α-NaFeO2-type BiKS2
functional: HSE06
net moment: 0.00 μB/formula unit

BeFeGe2O6 (space group C2/c)
functional: r2SCAN+U
net moment: 0.00 μB/formula unit